Task: estimate the PET-OMAD-S (machine-learned potential) result for In2AlBP4 (space group Amm2).
Answer: unit cell volume (16 atoms) 322.8 Å³

Task: estimate the DFT (PBEsol) result for antiperovskite SnSc3C.
Answer: cell volume (5 atoms) 89.89 Å³ and volume per atom 17.98 Å³

Task: estimate the HSE06 hybrid DFT result for ZnRu2W (space group Fm-3m, cubic).
Answer: volume of the unit cell 222.6 Å³ and number of atoms in the cell 16

Task: estimate the HSE06 hybrid DFT result for Au2ZnGeS4 (space group I-4).
Answer: unit cell volume (Z = 2) 340.7 Å³ and volume per atom 21.29 Å³

Task: estimate the r2SCAN meta-GGA result for HfGe (space group P21/m).
Answer: volume of the unit cell (16 atoms) 290.2 Å³

Q: What does PET-OMAD-S (machine-learned potential) give for In5GaAlN7 (space group R3m)?
A: The unit cell volume (hexagonal axes, 42 atoms) is 483.5 Å³.

Task: estimate the DFT (PBEsol) result for V8Ti3HfN4 (space group I4mm, tetragonal).
Answer: conventional cell volume 374.4 Å³ and number of formula units Z 2

Task: estimate the DFT-LDA result for AuAgIn2 (space group Pm).
Answer: cell volume (Z = 1) 79.16 Å³ and volume per atom 19.79 Å³

Q: What does SevenNet-0 (machine-learned potential) give for RuScSrBaO6 (space group F-43m, cubic) (remark: not the ground state)?
A: The unit cell volume (Z = 4) is 542.2 Å³.

Task: estimate the DFT-LDA result for monoclinic TaLaO4.
Answer: cell volume V (Z = 4) 315.0 Å³ and volume per atom 13.13 Å³

Task: estimate the r2SCAN meta-GGA result for Al2SiCN2 (space group Cmc21, orthorhombic).
Answer: volume of the unit cell 249.6 Å³, number of formula units Z 4 and volume per atom 10.40 Å³

Task: estimate the HSE06 hybrid DFT result for Mo8NbTa (space group Cmmm, orthorhombic).
Answer: conventional cell volume (20 atoms) 317.5 Å³ and volume per atom 15.87 Å³